DFT results

- Pt2HfGa intermetallic [Fm-3m]: DFT (r2SCAN) colour CIELAB (L*) 72, colour CIELAB (a*) 9, colour CIELAB (b*) 15, colour CIELAB (C*) 17
- RbReH2Cl8 [P-1]: hybrid DFT (HSE06) computed layer band gap 1.08 eV
- Ga3Al5N8 (gallium aluminum nitride) [P3m1]: DFT-PBEsol lowest optical phonon at the zone centre (negative if imaginary) 71.77 cm⁻¹, mean lattice thermal conductivity at 300 K 131.4 W/(m K), lattice thermal conductivity across the c axis at 300 K 164.8 W/(m K), lattice thermal conductivity along the c axis at 300 K 64.64 W/(m K), mean lattice thermal conductivity at 300 K with a single isotope of each element 138.5 W/(m K)
- Sr3Mg2Zn7 intermetallic [R-3m]: DFT (r2SCAN) elastic constant (C11) 75.1 GPa, elastic constant (C12) 27.7 GPa, elastic constant (C13) 26.1 GPa, elastic constant (C33) 93.1 GPa, elastic constant (C44) 18.9 GPa, elastic constant (C14) 1.8 GPa
- Cs5AgAs2 (cesium silver arsenide) [R-3m]: WC formation energy -0.50 eV/atom
- MgCdSn2As4 (magnesium cadmium tin arsenide) [I-4]: r2SCAN+rVV10 computed least direct gap 0.55 eV
- monoclinic hafnia, substitutional carbon impurity at the oxygen site complexed with a substitutional calcium impurity at the hafnium site: hybrid DFT (HSE06) (remark: the host may rearrange around C_O–Ca_Hf(+4); the host may rearrange around C_O(+6); C_O(+6) may not be converged) binding energy (positive if they attract) (C_O(+6) + Ca_Hf(-2) → C_O–Ca_Hf(+4)) 3.41 eV
- Sr4PdIn3 intermetallic [Pmm2]: DFT (r2SCAN) nearest neighbours (Pd–In) 2.76 Å, nearest neighbours (In–In) 3.01 Å, nearest neighbours (Sr–Pd) 3.23 Å, nearest neighbours (Sr–In) 3.33 Å